Simulation summary

With optB88-vdW, we obtain for C<sub>5</sub>H<sub>14</sub>ClN<sub>3</sub> (P2<sub>1</sub>/c) a volume of the conventional unit cell (92 atoms) of 776.2 Å³ and a volume per atom of 8.437 Å³.